Calculated properties

* Ir7Sn (Fm-3m): r²SCAN isotropic Poisson ratio (VRH) 0.272, longitudinal sound velocity v_l (polycrystalline) 5.263 km s⁻¹, isotropic aggregate V_S 2.943 km s⁻¹, elastic-constant Debye temperature T_D 396.8 K